First-principles data

| compound | symmetry | system | functional | remark | result | observed |
|---|---|---|---|---|---|---|
| lanthanum rhodium germanide (LaRhGe) | P21/c, monoclinic | - | r2SCAN | - | volume 22.0 Å³/atom | - |
| CdI2-type MgI2 | - | conduction electrons | HSE06 + spin-orbit coupling | - | highest power factor over relaxation time (300 K) 21 ×10¹⁰ W/(m K² s); highest power factor over relaxation time (600 K) 49 ×10¹⁰ W/(m K² s); highest power factor over relaxation time (900 K) 76 ×10¹⁰ W/(m K² s) | - |
| L10 MnGa (100) | P4/mmm, tetragonal | - | r2SCAN | - | work function 3.99 eV | - |
| rock salt KBr | Fm-3m, cubic | on the r2SCAN+rVV10 structure | G0W0 from HSE06 | - | computed band gap 7.71 eV | band gap = 7.4 eV (rock salt, mostly low-temperature values) |
| mercury gallium iodide (Hg2Ga2I7) | P1, triclinic | - | r2SCAN+rVV10 | - | volume 38.9 Å³/atom | - |
| Mn-Co compound MnCo2 | Cmmm, orthorhombic | - | r2SCAN | - | colour CIELAB (L*) 78; colour CIELAB (a*) 4; colour CIELAB (b*) 3; colour CIELAB (C*) 5 | - |
| SrAsH (110) | P21/m, monoclinic | 6.3 Å film | r2SCAN+D3(BJ)+SOC | - | computed smallest direct gap 1.584 eV | - |
| Ag3AsS4 (010) | Pmn21, orthorhombic | 2 S termination above 2 Ag, from the bulk band edges | r2SCAN | - | surface electron affinity 4.96 eV | - |
| schafarzikite-type ZnSb2O4 | - | V_Zn, in the growth that favours it most | r2SCAN with HSE06 band edges | - | formation energy with Fermi level in mid gap 2.51 eV | - |
| tin selenide (SnSe) | Fmm2, orthorhombic | - | r2SCAN+rVV10 | - | interband onset 0.82 eV; sunlight absorbed by an opaque piece 51 %; daylight through a 10 nm film 17 %; width of hyperbolic range 0.00 eV; mean interband ε2 from 800 to 2500 nm 5.6 | - |
| Fm-3m GeTe(100) on Fm-3m SrO(100) | - | - | r2SCAN+rVV10 with HSE06 band edges | - | valence offset (film less substrate) 2.61 eV; conduction offset (film less substrate) -1.88 eV | - |
| barium lanthanum gold telluride (BaLaAuTe3) | P21/m, monoclinic | - | r2SCAN+rVV10 | - | mean electron effective mass 0.46 m_e | - |
| titanium oxide (Ti4O7) | P1, triclinic | - | r2SCAN+U, by a search for non-collinear orders | - | net moment with spins free to turn 0.00 μB per formula unit | - |
| silver scandium telluride (AgSc5Te8) | F-43m, cubic | - | r2SCAN+rVV10 | - | distance to the next valence band 0.00 eV | - |
| hafnium aluminum carbide (Hf4AlC3) | P63/mmc, hexagonal | - | r2SCAN | - | states at Fermi level with spin-orbit coupling 0.16 per eV per atom; cohesive energy with spin-orbit coupling 7.26 eV/atom | - |
| melt-quenched amorphous Al2O3-TiO2-Ta2O5 (25.9 mol% Al2O3 and 22.2 mol% Ta2O5, balance TiO2) | - | - | r2SCAN+rVV10 | a learned potential made the glass | density 5.381 g/cm³; Young's modulus 129.411 GPa; mean coordination of the cations 5.394; mean bond length 1.917 Å; formation energy -3.173 eV/atom | - |
| hexagonal CdS(11-20) grown on Ta2O5(111) | - | - | r2SCAN+rVV10 with HSE06 band edges | - | valence offset (film less substrate) 1.42 eV; conduction offset (film less substrate) -1.07 eV | - |
| Ca2Au3Sb | Pmm2 | - | r2SCAN | - | wavelength (dip in reflectance) 560 nm; reflectance (dip in reflectance) 38 % | - |
| RbBa(BF4)F2 | P1, triclinic | - | HSE06 | - | computed band gap 8.50 eV | - |
| alpha-Cs2CdI4 | P21/m | - | r2SCAN+rVV10 | - | energy above hull 0.0 meV/atom; cohesive energy 2.59 eV/atom; density 4.43 g/cm³; formation energy with spin-orbit coupling -1.339 eV/atom | - |
| CaAg3Pd4O12 | Im-3 | - | r2SCAN | - | shear modulus 55.4 GPa; Young's modulus 152 GPa; Poisson ratio 0.37; density 7.26 g/cm³; hydrostatic bulk modulus 195 GPa; universal anisotropy index 0.12 | - |
| La-Rh-Ga compound LaRh2Ga2 | I4/mmm, tetragonal | - | r2SCAN | - | electrons per atom (filled shells, La 5d) 2.0; band centre from the Fermi level (filled shells, La 5d) -2.67 eV; electrons per atom (filled shells, La 4f) 0.2; band centre from the Fermi level (filled shells, La 4f) -1.93 eV; electrons per atom (filled shells, Rh 4d) 8.3; band centre from the Fermi level (filled shells, Rh 4d) -2.56 eV | - |
| Cu2As2ClF9 | P1, triclinic | middle pair | rVV10 | not the ground state | net spin moment of the cell 4 μB; largest spin moment on one atom 0.724 μB | - |
| La4Rh3 on InGaAs2(001) | - | - | r2SCAN with HSE06 band edges | this method failed its lab check | electron barrier -0.48 eV; hole barrier 1.00 eV | - |
| PbSiTeO6 | P312, trigonal | - | DD-PBE0 | - | computed band gap 4.55 eV | - |
| Nb-Mo compound Nb3Mo | Immm, orthorhombic | - | SevenNet-0 (machine-learned potential) | without LO-TO splitting | highest zone-center phonon frequency 167 cm-1 | - |
| lanthanum tungsten oxide (La6WO12) | R-3, rhombohedral | C_O, site 18f at 0.04 0.86 0.89 | HSE06 | - | transition level above valence band (+4/+3) 1.18 eV; transition level below conduction band (+4/+3) 3.39 eV; transition level above valence band (+3/+2) 1.41 eV; transition level below conduction band (+3/+2) 3.16 eV; transition level above valence band (+2/+1) 2.64 eV; transition level below conduction band (+2/+1) 1.93 eV | - |
| CaZn3O4 | R-3m | - | PBEsol | - | lowest optical phonon at the zone centre (negative if imaginary) 87.87 cm⁻¹; mean electronic relative permittivity 5.001; long-wavelength refractive index (mean over directions) 2.236 | - |
| GaVO4 | C2/m | Mo on V's site | r2SCAN with HSE06 band edges | further charges may be stable | zero phonon line (hole capture at charge 0) 2.92 eV | - |
| Fe2NiAl | Immm | - | r2SCAN | - | width of hyperbolic range 0.00 eV; mean interband ε2 from 800 to 2500 nm 29 | - |
| Mg3GeO5 | P63mc, hexagonal | - | r2SCAN | - | bulk modulus 123 GPa | - |
| titanium niobium carbide (TiNb2C3) | P-3m1, trigonal | - | r2SCAN | - | shear modulus 211 GPa; Young's modulus 512 GPa | - |